Calculated properties

We ran r2SCAN+rVV10 and r2SCAN on molybdenum ditelluride (P-6m2) (remark: signs depend on the cell's orientation) and found that its piezoelectric strain coefficient (d22) is 3.3 pC/N. When silver nitrate (R3c) is calculated with DFT-r2SCAN (remark: signs depend on the cell's orientation), the piezoelectric strain coefficient (d15) is 35.5 pC/N, the piezoelectric strain coefficient (d22) is -1.4 pC/N, the piezoelectric strain coefficient (d31) is 1.0 pC/N and the piezoelectric strain coefficient (d33) is -24.7 pC/N.